| crystal | symmetry | system | measured | method | remark | result |
|---|---|---|---|---|---|---|
| IrTa$_4$C$_2$ | Cmcm, No. 63 | - | - | r²SCAN | - | bare conduction-electron plasma energy E$_p$ 3.78 eV; lowest unscreened intraband plasma energy over electric-field directions 2.85 eV; lowest plasmon energy 22.49 eV; solar absorptance at zero transmittance 41 %; luminous transmittance of a 10 nm thick film 21 %; hyperbolic bandwidth 0.00 eV |
| PaCrBi$_2$O$_6$ | P1, No. 1 | - | - | HSE06 | - | calculated smallest direct gap 2.11 eV; calculated E$_g$^SOC 1.77 eV |
| Ir$_4$Fe | I4/m, No. 87 | - | - | r²SCAN | - | K$_0$ 320 GPa |
| chromium pentafluoride | C2/c, No. 15 | - | - | r²SCAN+U+rVV10 | - | Cr 3d electron count per atom (filled states) 3.6; band center ε_3d − E$_{VBM}$ of occupied Cr states -4.35 eV; F 2p electron count per atom (filled states) 5.4; band center ε_2p − E$_{VBM}$ of occupied F states -3.02 eV |
| Pd$_4$Ni$_5$Co$_2$ | C2/m, No. 12 | - | - | r²SCAN | - | local magnetic moment on Co 2.15 Bohr magnetons |
| a-O$_{66.67}$Si$_{33.33}$ | - | Au on the Si site, ⟨…⟩ over sites | - | r²SCAN | the same calculation in HSE06 failed its lab check; a learned potential made the glass | acceptor level (0/-) above E$_v$ 1.68 eV; double acceptor level (-/2-) above E$_v$ 4.78 eV |
| SrPt2InSn | P21/m | - | - | r²SCAN | - | mean Bader charge on strontium atoms 1.46 e; mean Bader charge on platinum atoms -1.26 e; mean Bader charge on indium atoms 0.45 e; mean Bader charge on tin atoms 0.62 e |
| Te5S | C2 | (100) surface | - | r²SCAN+rVV10 | - | surface energy per unit area 0.24 J m⁻² |
| CoPdRhZr | Pmmm, No. 47 | - | - | HSE06 | - | calculated bandgap energy 0.00 eV |
| Ag$_2$DyTbTe$_4$ | Cmm2, No. 35 | - | - | HSE06 | 4f levels left out | calculated smallest direct gap 1.47 eV; calculated E$_g$^SOC 1.35 eV; calculated lowest direct bandgap including spin-orbit interaction 1.39 eV |
| IrNi$_4$W | F-43m, No. 216 | - | - | r²SCAN | - | W 5d partial density of states at the Fermi level per eV per W atom 0.70; Ni 3d partial density of states at the Fermi level per eV per Ni atom 0.78; Ir 5d partial density of states at the Fermi level per eV per Ir atom 0.87 |
| NpCrCaO$_6$ | P-31c, No. 163 | - | - | r²SCAN+U | - | mean Cr spin magnetic moment including the spin polarization it induces 3 Bohr magnetons |
| Mo$_2$Nb$_2$Ta | I4/mmm, No. 139 | - | - | r²SCAN | - | V/N 16.9 A^3/atom |
| NbLi$_3$S$_2$Se$_2$ | Cmm2, No. 35 | ε$_{biax}$ = +0.8% in the (100) plane | - | PBEsol+DMFT | - | largest local d moment surviving at long times in the paramagnet 0.083 Bohr magnetons; largest instantaneous d-electron local moment 1.662 Bohr magnetons |
| Mg$_2$BiNa$_3$O$_6$ | C2/m, No. 12 | - | - | r²SCAN | without LO-TO splitting | highest Γ-point phonon frequency 568 cm-1 |
| Fm-3m K2Pt(111) on P63/mmc WSe2(0001) | - | - | - | r²SCAN+rVV10 | - | work of separation per unit area 0.292 J m⁻²; shortest distance across the interface 3.22 Å; interfacial dipole shift -1.46 eV |
| Ni$_8$Co$_3$ | C2/m, No. 12 | - | - | r²SCAN | - | ΔE$_f$ 0.00 eV per atom |
| Ag2InBSe4 | I-4 | - | - | G0W0 with spin-orbit coupling | - | calculated bandgap energy 1.57 eV |
| Ga$_6$CoBa | P4/mmm, No. 123 | - | - | r²SCAN | - | ρλ product along the least favorable axis 30.1 ×10⁻¹⁶ Ω m² |
| AuRh$_2$Si | P4/mmm, No. 123 | - | - | r²SCAN | - | ε$_2$ at 0.5 eV excluding the intraband (Drude) term 38; ε$_2$ at 0.75 eV excluding the intraband (Drude) term 27; ε$_2$ at 1 eV excluding the intraband (Drude) term 22; ε$_2$ at 1.25 eV excluding the intraband (Drude) term 24; ε$_2$ at 1.5 eV excluding the intraband (Drude) term 26; ε$_2$ at 2 eV excluding the intraband (Drude) term 22 |
| Sn$_3$Pd$_2$NiLa$_3$ | P-62m, No. 189 | - | - | r²SCAN | without LO-TO splitting | highest Γ-point phonon frequency 181 cm-1 |
| SrZr$_4$As$_6$O$_{24}$ | R-3, No. 148 | - | - | r²SCAN | - | average Sr vibrational frequency ω$_{av}$ 100 cm-1; average Zr vibrational frequency ω$_{av}$ 229 cm-1; average As vibrational frequency ω$_{av}$ 341 cm-1; average O vibrational frequency ω$_{av}$ 452 cm-1 |
| Ta$_2$SrLi$_2$O$_7$ | Cmcm, No. 63 | - | - | r²SCAN | - | ΔE$_f$ -3.05 eV per atom |
| Zn$_3$AuPd$_2$ | P4/mmm, No. 123 | under 5 GPa | - | LAK | - | V/N 15.0 A^3/atom |
| BiGaAu$_2$ | R-3m, No. 166 | - | - | r²SCAN | - | electric field gradient V$_{zz}$ at Ga 9.59 ×10²¹ V/m²; EFG asymmetry (Ga) 0.00; magnitude of C$_Q$(Ga) 39.7 MHz; highest-frequency Ga NQR line 19.8 MHz; electric field gradient V$_{zz}$ at Bi 6.21 ×10²¹ V/m²; EFG asymmetry (Bi) 0.00 |
| zinc diphosphide | Pna2$_1$, No. 33 | CB electrons | - | r²SCAN with spin–orbit coupling | - | S at carrier concentration 1e+18 cm⁻³ and T = 600 K -622 μV K⁻¹; S at carrier concentration 1e+19 cm⁻³ and T = 600 K -425 μV K⁻¹; S at carrier concentration 1e+20 cm⁻³ and T = 600 K -235 μV K⁻¹; S at carrier concentration 1e+21 cm⁻³ and T = 600 K -81 μV K⁻¹ |
| CrSm$_2$N$_3$ | Immm, No. 71 | - | - | r²SCAN | - | V/N 13.9 A^3/atom |
| Gd$_2$TeS$_2$ | P-3m1, No. 164 | - | - | r²SCAN+rVV10 shifted to the HSE06 gap | - | ordinary refractive index at 589 nm 2.91; refractive index along the c axis at 589 nm 2.86 |
| δ3-molybdenum mononitride | - | Mo 3d XPS peak, reference: molybdenum, in space group 229 | - | r²SCAN | - | core-electron binding energy (CEBE) measured from the Fermi level 228.50 eV; core-level binding energy shift 0.60 eV; core-level binding energy shift due to initial-state effects 0.72 eV; final-state part of the XPS binding energy shift -0.12 eV |
| LaSr$_2$Te$_3$ | P-3m1, No. 164 | - | - | r²SCAN+rVV10 | - | Sr 4d partial density of states at the Fermi level per eV per Sr atom 0.20; La 5d partial density of states at the Fermi level per eV per La atom 1.12; La 4f partial density of states at the Fermi level per eV per La atom 0.18; Te 5s partial density of states at the Fermi level per eV per Te atom 0.002; Te 5p partial density of states at the Fermi level per eV per Te atom 0.046 |
| Bi$_2$PdRuZr$_2$ | I-42d, No. 122 | - | - | r²SCAN | - | average Bader volume per Zr atom 16.0 Å³; average Bader volume per Ru atom 22.8 Å³; average Bader volume per Pd atom 22.5 Å³; average Bader volume per Bi atom 28.2 Å³ |
| HP-bismuth(III) oxide | P31c, No. 159 | - | Bi2O3 (P21/c): refractive index = 2.45 (at 589 nm); Bi2O3 (cubic): refractive index = 2.42 (at 589 nm) | r²SCAN | - | ordinary refractive index 2.514; index of refraction for c-polarized light 2.551 |